{"compound": "Mg3Rh5", "space_group": "Cmmm", "method": "r²SCAN", "G [GPa]": 58.8, "Young's modulus [GPa]": 156, "Poisson's coefficient ν": 0.33, "calculated density [g/cm3]": 8.41, "bulk modulus [GPa]": 153, "universal anisotropy index A^U": 1.6}
{"compound": "cobalt palladium sulfide Co₈PdS₈", "space_group": "Fm3̄m, No. 225", "method": "r²SCAN", "G [GPa]": 53.1, "Young's modulus [GPa]": 133, "Poisson's coefficient ν": 0.25, "calculated density [g/cm3]": 5.66, "bulk modulus [GPa]": 90.5, "universal anisotropy index A^U": 0.05}
{"compound": "magnesium diselenite", "space_group": "Pbcn, No. 60", "method": "r²SCAN", "G [GPa]": 38, "Young's modulus [GPa]": 96}
{"compound": "B2 Cd1 Cu2 O6", "space_group": "P2₁/c, No. 14", "method": "r²SCAN", "G [GPa]": 36.2, "Young's modulus [GPa]": 96.0, "Poisson's coefficient ν": 0.32, "calculated density [g/cm3]": 4.88, "bulk modulus [GPa]": 68.7, "universal anisotropy index A^U": 4.7}
{"compound": "nickeline (nickel arsenide)", "expt.": "density = 7.78 g/cm³ (nickeline, specific gravity)", "method": "r²SCAN", "G [GPa]": 57.6, "Young's modulus [GPa]": 153, "Poisson's coefficient ν": 0.33, "calculated density [g/cm3]": 7.87, "bulk modulus [GPa]": 149, "universal anisotropy index A^U": 0.19}
{"compound": "Ag1 Ge1 In1 Se4", "space_group": "I4̄, No. 82", "method": "r2SCAN+rVV10", "G [GPa]": 13.2, "Young's modulus [GPa]": 34.8, "Poisson's coefficient ν": 0.32, "calculated density [g/cm3]": 5.31, "bulk modulus [GPa]": 32.1, "universal anisotropy index A^U": 1.6}
{"compound": "VRuAs", "space_group": "F-43m", "method": "r²SCAN", "G [GPa]": 63, "Young's modulus [GPa]": 170}
{"compound": "calcium platinum oxide CaPtO₃", "space_group": "Cmcm, No. 63", "method": "r²SCAN", "G [GPa]": 81, "Young's modulus [GPa]": 209}
{"compound": "Ag2HgSiTe4", "space_group": "Pmn21", "method": "r²SCAN", "G [GPa]": 15, "Young's modulus [GPa]": 39}
{"compound": "sodium silver tantalum oxide NaAg₇Ta₈O₂₄", "space_group": "R3, No. 146", "method": "r²SCAN", "G [GPa]": 20, "Young's modulus [GPa]": 57}
{"compound": "PrNiGa2", "space_group": "Cmmm", "method": "r²SCAN", "G [GPa]": 53.5, "Young's modulus [GPa]": 135, "Poisson's coefficient ν": 0.26, "calculated density [g/cm3]": 7.34, "bulk modulus [GPa]": 95.5, "universal anisotropy index A^U": 0.23}
{"compound": "intermetallic Sc₃Zn₂In₄", "space_group": "C2/m, No. 12", "method": "r²SCAN", "G [GPa]": 47.8, "Young's modulus [GPa]": 119, "Poisson's coefficient ν": 0.24, "calculated density [g/cm3]": 6.45, "bulk modulus [GPa]": 75.1, "universal anisotropy index A^U": 0.11}
{"compound": "intermetallic Nb₈W", "space_group": "I4/mmm, No. 139", "method": "r²SCAN", "G [GPa]": 26.3, "Young's modulus [GPa]": 75.4, "Poisson's coefficient ν": 0.43, "calculated density [g/cm3]": 9.63, "bulk modulus [GPa]": 185, "universal anisotropy index A^U": 3.5}
{"compound": "Hf2ZrN4", "space_group": "Pnma", "method": "r2SCAN+rVV10", "G [GPa]": 129, "Young's modulus [GPa]": 323}
{"compound": "lithium iron nitride Li₆FeN₄", "space_group": "P4₂/nmc, No. 137", "method": "r²SCAN", "G [GPa]": 76.9, "Young's modulus [GPa]": 180, "Poisson's coefficient ν": 0.17, "calculated density [g/cm3]": 2.57, "bulk modulus [GPa]": 90.4, "universal anisotropy index A^U": 0.02}
{"compound": "Ti4InGaN2", "space_group": "P-6m2", "method": "r²SCAN", "G [GPa]": 110, "Young's modulus [GPa]": 269, "Poisson's coefficient ν": 0.22, "calculated density [g/cm3]": 6.17, "bulk modulus [GPa]": 163, "universal anisotropy index A^U": 0.05}
{"compound": "Au1 C2 Ge1 Ti4", "space_group": "P6̄m2, No. 187", "method": "r²SCAN", "G [GPa]": 86.8, "Young's modulus [GPa]": 222, "Poisson's coefficient ν": 0.28, "calculated density [g/cm3]": 7.42, "bulk modulus [GPa]": 169, "universal anisotropy index A^U": 0.12}
{"compound": "intermetallic YNi₆Zn₆", "space_group": "Immm, No. 71", "method": "r²SCAN", "G [GPa]": 56.6, "Young's modulus [GPa]": 150, "Poisson's coefficient ν": 0.32, "calculated density [g/cm3]": 8.11, "bulk modulus [GPa]": 141, "universal anisotropy index A^U": 0.65}
{"compound": "Sc2WRu5Si2", "space_group": "P4/mbm", "method": "r²SCAN", "G [GPa]": 119, "Young's modulus [GPa]": 305, "Poisson's coefficient ν": 0.28, "calculated density [g/cm3]": 9.21, "bulk modulus [GPa]": 228, "universal anisotropy index A^U": 0.09}
{"compound": "Cr1 In1 O6 Te1", "space_group": "P3̄1c, No. 163", "method": "r²SCAN", "G [GPa]": 88, "Young's modulus [GPa]": 225}
{"compound": "sodium palladium fluoride NaPdF₃", "space_group": "P1̄, No. 2", "method": "r²SCAN", "G [GPa]": 15, "Young's modulus [GPa]": 41}
{"compound": "C₂₀H₁₄F₄I₂N₂O₄", "space_group": "P1̄, No. 2", "method": "r2SCAN+rVV10", "G [GPa]": 4.8, "Young's modulus [GPa]": 12.6, "Poisson's coefficient ν": 0.32, "calculated density [g/cm3]": 2.15, "bulk modulus [GPa]": 10.3, "universal anisotropy index A^U": 6.7}
{"compound": "chromium palladium phosphide CrPd₅P", "space_group": "P4/mmm, No. 123", "method": "r²SCAN", "G [GPa]": 60.6, "Young's modulus [GPa]": 163, "Poisson's coefficient ν": 0.34, "calculated density [g/cm3]": 9.79, "bulk modulus [GPa]": 171, "universal anisotropy index A^U": 0.67}
{"compound": "Ca2Rh2In", "space_group": "C2/c", "method": "r²SCAN", "G [GPa]": 28.2, "Young's modulus [GPa]": 74.7, "Poisson's coefficient ν": 0.32, "calculated density [g/cm3]": 5.99, "bulk modulus [GPa]": 68.2, "universal anisotropy index A^U": 0.58}